Computed values

With HSE06 hybrid DFT, we obtain for SrAu<sub>5</sub>Zn in I-4m2, tetragonal a unit cell volume of 278.4 Å³ and a number of atoms in the cell of 14.